DFT results

- Pm-3m Cu3Au(111) on Pnma BeAl2O4(100): r²SCAN+rVV10 (remark: this method failed a lab check: work of separation) interface separation energy 1.60 J/m2
- monoclinic BaY(BO3)2 [C2/c]: r²SCAN free-carrier plasma frequency 0.93 eV, Fermi-surface rms average of vF 1.30 ×10⁵ m/s, ρ·λ 81.5 ×10⁻¹⁶ Ω m², smallest intraband plasma frequency 0.44 eV, maximum plasma energy ħω_p 1.24 eV, best-axis ρλ 50.3 ×10⁻¹⁶ Ω m²
- monoclinic Zr2Ni7 [C2/m]: r²SCAN second-order elastic constant C44 78.9 GPa, second-order elastic constant C55 61.8 GPa, second-order elastic constant C66 83.5 GPa, second-order elastic constant C15 -16.1 GPa, second-order elastic constant C25 26.3 GPa, second-order elastic constant C35 -3.5 GPa
- orthorhombic MoIr3 [Pmmn]: r²SCAN L* 83, CIELAB red-green coordinate a* 0.00, colour coordinate b* -2, chroma in the CIE L*a*b* colour space 2
- triclinic C12H12Br2CdN2O2 [P-1]: r²SCAN+rVV10 pressure derivative of the band gap -178 meV/GPa, calculated band-gap deformation potential dE_g/d ln V 3.49 eV, calculated hydrostatic deformation potential of the lowest direct gap (dE/d ln V) 2.96 eV, modulus of hydrostatic compression 19.6 GPa
- tetragonal Ga2GeSe [I-42d], Ge(i), in the growth environment that most promotes this defect: r²SCAN with HSE06 band edges formation energy (EF = Eg/2) 2.90 eV
- rhombohedral PuB2C [R-3m]: PET-OMat-S (machine-learned potential) average volume per atom 11 Å^3/atom
- monoclinic Bi6HfO8(PO4)2 [C2], V(O), Wyckoff 2b, (x, y, z) = (0, 0.76, 0.5): r²SCAN with HSE06 band edges (remark: further charges may be stable) no-phonon line energy for hole trapping by the defect in charge state 0 2.49 eV, Franck–Condon shift for hole capture at charge 0 0.99 eV, average phonon energy for hole capture in charge state 0 38 meV, classical barrier ΔEb for non-radiative hole capture in the 0 charge state 0.57 eV, emission peak energy for radiative hole capture in charge state 0 1.50 eV, luminescence band width at room temperature for capture of a hole by the defect with charge 0 0.58 eV
- ScAg2Sn [Pmmn]: r²SCAN (remark: metallic, and in good metals electrons carry most of the heat) K/μ 2.75, speed of longitudinal sound waves 3.89 km s⁻¹, shear wave velocity 1.92 km s⁻¹, Debye sound velocity vD 2.16 km s⁻¹, Debye temperature TD 236 K, minimum phonon thermal conductivity 0.58 W m-1 K-1
- orthorhombic SrPbHf2S4O2 [Imm2]: GGA-PBEsol average volume per atom 20 Å^3/atom
- orthorhombic Cs2AgNbSe4 [Fddd]: r²SCAN+rVV10 second-order elastic constant C11 56.6 GPa, second-order elastic constant C12 14.0 GPa, second-order elastic constant C13 7.6 GPa, second-order elastic constant C22 23.0 GPa, second-order elastic constant C23 11.0 GPa, second-order elastic constant C33 25.6 GPa
- Heusler TbAg2In: r²SCAN bulk modulus 87 GPa
- monoclinic PbTi3O7 [P2_1/m]: r²SCAN me* 3.10 m₀
- orthorhombic Ca2CdAs2 [Cmc2_1], holes: HSE06 with spin–orbit coupling absolute Seebeck coefficient S(T = 600 K) at doping level N = 1e+18 cm⁻³ 548 μV/K, absolute Seebeck coefficient S(T = 600 K) at doping level N = 1e+19 cm⁻³ 353 μV/K, absolute Seebeck coefficient S(T = 600 K) at doping level N = 1e+20 cm⁻³ 176 μV/K, absolute Seebeck coefficient S(T = 600 K) at doping level N = 1e+21 cm⁻³ 76 μV/K
- tetragonal Ba5In2Sb [I4/mcm]: r²SCAN shortest In–In bond length 2.91 Å, Ba–In nearest-neighbor distance 3.64 Å, Ba–Sb nearest-neighbor distance 3.80 Å
- hexagonal Ba2SrGa2Al3 [P6_3/mmc]: r²SCAN average volume per atom 28 Å^3/atom